We ran DFT-HSE06 on ZnNa2Si2O6 in C2/c, #15 and found that its computed band-gap energy is 5.53 eV.

When MgCoPtIn in P4/mmm (1 + 1 superlattice) is calculated with LAK, the computed band-gap energy is 0.00 eV.